Compound  Symmetry  Method  Remark  Result
CoNiB  Fmmm  SevenNet-0 (machine-learned potential)  -  cell volume 209.6 Å³; number of atoms in the cell 24
Be4TeO3  P-43m  MACE-MPA-0 (machine-learned potential)  -  cell volume 81.13 Å³; number of formula units Z 1
In₄GaP₅  I-4  r2SCAN  -  conventional cell volume 491.0 Å³; number of formula units Z 2
zinc-blende CdS  F-43m  PBE+D3(BJ)  -  volume of the unit cell (8 atoms) 199.5 Å³
MgAg₂TeSe₄  Cmmm  PBEsol  -  volume of the conventional unit cell (Z = 2) 347.2 Å³
Ga₄SnSe₇  Pc  OFR2  -  volume of the unit cell 628.1 Å³; number of formula units Z 2; volume per atom 26.17 Å³
CaCu2O3  Cmmm  r2SCAN  -  unit cell volume (12 atoms) 142.0 Å³
BaSrIrO₄  I4mm  PBEsol  doubtful  unit cell volume 200.8 Å³; number of atoms in the cell 14; volume per atom 14.34 Å³
RaGa2H6  R3m  r²SCAN+rVV10  -  volume of the unit cell (hexagonal axes, Z = 3) 450.9 Å³; volume per atom 16.70 Å³
W2Nb2C3  I4/mmm  PBEsol  -  volume of the unit cell (Z = 2) 164.9 Å³; volume per atom 11.78 Å³
Pd₄P  I4₁/a  MACE-MPA-0 (machine-learned potential)  -  volume of the conventional unit cell 304.3 Å³; number of atoms in the cell 20
Gd₈Ta₇ReO₃₂  C2  r2SCAN  -  cell volume V 1210 Å³; number of formula units Z 2
BiS₂  Cmc2₁  vdW-DF-cx  -  unit cell volume 569.8 Å³; number of formula units Z 8
BaLaAs₂Se₆  P2₁/c  r²SCAN+rVV10  -  unit cell volume 1092 Å³; number of formula units Z 4
LiMn10As4Te4  P-42m  r2SCAN  -  cell volume 450.9 Å³; number of atoms in the cell 19; volume per atom 23.73 Å³
Li₆YBi₂Sb  R3m  HSE06+D3  -  volume of the conventional unit cell (hexagonal axes, Z = 3) 559.2 Å³